DFT results

tetragonal Ag2BeSiSe4 (No. 82) was studied in r²SCAN, where its magnetic moment equals 0.00 μB per formula unit.

Within PBE, Sr2VNbO6 (P4/mmm) (remark: another spin order may be lower) is found to have a total spin moment of 1.87 μB/formula unit.

Within r²SCAN, orthorhombic Y2CrO5 (No. 62) is found to have a total magnetic moment of 0.00 μB per formula unit.

monoclinic CoRuAs4 (No. 10) was studied in r²SCAN, where its net magnetic moment equals 0.00 μB per formula unit.

hexagonal CsFeF4 (No. 189) was studied in r²SCAN, where its magnetic moment equals 0.00 μB per formula unit.

monoclinic Pt3CoCu6Al2 (No. 8) was studied in r2SCAN+rVV10 (remark: another spin order may be lower), where its net moment equals 1.91 μB/formula unit.

Within LDA, MnGeO3 (Pmma) (remark: not the ground state) is found to have a magnetic moment of 4.81 μB per formula unit.

Within PBE, monoclinic Pd7Ga3 (No. 12) is found to have a magnetic moment per formula unit of 0.00 μB.

Within PBEsol, FeMnO3 (R-3) is found to have a net magnetisation per formula unit of 1.0 Bohr magnetons.

orthorhombic Pr2Y2O4S3 (No. 38) was studied in r²SCAN (remark: 4f moments left out), where its magnetic moment equals 0.00 μB per formula unit.

tetragonal Mn2FePd6Cu (No. 119) was studied in r²SCAN, where its magnetic moment equals 0.00 μB/formula unit.

BaCaSi (Pnma) was studied in r2SCAN+rVV10, where its magnetic moment equals 0.00 μB/formula unit.